DFT results

formula & symmetry & functional & remark & depth of the n-type pinning level below E_C [eV] \\
\hline
monoclinic Al2SrO4 & - & r²SCAN with HSE06 band edges & only lower bounds & -0.39 \\
ScPSe3S & P-1, triclinic & r²SCAN+rVV10 with HSE06 band edges & - & 0.01 \\